Crystal	Space group	Functional	Result
orthorhombic MnCuK2S4	Fddd	DFT-r2SCAN	nearest neighbours (Mn–S) 2.13 Å; nearest neighbours (Cu–S) 2.28 Å; nearest neighbours (K–S) 3.30 Å
rhombohedral Mn2K3O8	R-3m	r²SCAN+U	nearest neighbours (Mn–O) 1.61 Å; nearest neighbours (K–O) 2.71 Å
rhombohedral MnTl3K3Br8	R-3m	r²SCAN+U+rVV10	nearest neighbours (Mn–Br) 2.74 Å; nearest neighbours (K–Br) 3.21 Å; nearest neighbours (Tl–Br) 3.29 Å
trigonal ZnAu6Y2	P-3m1	DFT-r2SCAN	nearest neighbours (Au–Zn) 2.56 Å; nearest neighbours (Y–Au) 3.07 Å
tetragonal Sn2PtPdBa	P4/nmm	DFT-r2SCAN	nearest neighbours (Pd–Sn) 2.70 Å; nearest neighbours (Pt–Sn) 2.71 Å; nearest neighbours (Ba–Pd) 3.54 Å
orthorhombic Rh2La3Ge3	Cmcm	DFT-r2SCAN	nearest neighbours (Rh–Ge) 2.50 Å; nearest neighbours (La–Ge) 3.12 Å
tetragonal Ni3MnY2As4	P-4m2	DFT-r2SCAN	nearest neighbours (Ni–As) 2.33 Å; nearest neighbours (Mn–As) 2.48 Å; nearest neighbours (Y–As) 3.11 Å
orthorhombic PtIrMg4La2	Amm2	DFT-r2SCAN	nearest neighbours (Mg–Ir) 2.76 Å; nearest neighbours (Mg–Pt) 2.78 Å; nearest neighbours (La–Pt) 3.00 Å; nearest neighbours (La–Ir) 3.02 Å
tetragonal MnW2B2	P4/mbm	DFT-r2SCAN	nearest neighbours (B–B) 1.85 Å; nearest neighbours (Mn–B) 2.33 Å; nearest neighbours (W–B) 2.33 Å
orthorhombic In2Ba5	Ibam	DFT-r2SCAN	nearest neighbours (Ba–In) 3.52 Å
Ba5PtAg2O	Cmc21	DFT-r2SCAN	nearest neighbours (Ba–O) 2.39 Å; nearest neighbours (Ba–Pt) 3.04 Å; nearest neighbours (Ba–Ag) 3.45 Å
orthorhombic FeHfSi2	Pnma	DFT-r2SCAN	nearest neighbours (Fe–Si) 2.26 Å; nearest neighbours (Hf–Si) 2.70 Å
β-AlLuB4	-	DFT-r2SCAN	nearest neighbours (B–B) 1.71 Å; nearest neighbours (Al–B) 2.27 Å; nearest neighbours (Lu–B) 2.59 Å
monoclinic Ti2PdSe6	C2/m	r²SCAN+rVV10	nearest neighbours (Pd–Se) 2.44 Å; nearest neighbours (Ti–Se) 2.56 Å
rhombohedral V2Ta2PbO11	R-3m	DFT-r2SCAN	nearest neighbours (V–O) 1.63 Å; nearest neighbours (Ta–O) 1.90 Å; nearest neighbours (Pb–O) 2.65 Å
orthorhombic HgErCsS3	Cmcm	r²SCAN+rVV10	nearest neighbours (Hg–S) 2.45 Å; nearest neighbours (Er–S) 2.76 Å; nearest neighbours (Cs–S) 3.48 Å
triclinic MnO2F4	P-1	r²SCAN+rVV10	nearest neighbours (O–O) 1.18 Å; nearest neighbours (Mn–F) 1.75 Å
orthorhombic MnSb4O6Cl2	P212121	r²SCAN+U	nearest neighbours (Sb–O) 1.96 Å; nearest neighbours (Mn–O) 2.12 Å; nearest neighbours (Mn–Cl) 2.50 Å; nearest neighbours (Sb–Cl) 3.10 Å
Bi2SnS4	Pnma	r²SCAN+rVV10	nearest neighbours (Sn–S) 2.65 Å; nearest neighbours (Bi–S) 2.69 Å
TlIn2AcI6	R3	r²SCAN+rVV10	nearest neighbours (Ac–I) 3.25 Å; nearest neighbours (In–I) 3.43 Å; nearest neighbours (Tl–I) 3.43 Å
orthorhombic NiY10Sb5	Pmc21	r²SCAN+rVV10	nearest neighbours (Y–Ni) 2.68 Å; nearest neighbours (Y–Sb) 3.00 Å
orthorhombic Ga3CuZr2	Fmmm	DFT-r2SCAN	nearest neighbours (Cu–Ga) 2.38 Å; nearest neighbours (Zr–Ga) 2.92 Å
monoclinic EuKGeS4	P21	r²SCAN+rVV10	nearest neighbours (Ge–S) 2.18 Å; nearest neighbours (Eu–S) 2.85 Å; nearest neighbours (K–S) 3.20 Å
trigonal AgNiBa6	P-31c	DFT-r2SCAN	nearest neighbours (Ba–Ni) 3.12 Å; nearest neighbours (Ba–Ag) 3.37 Å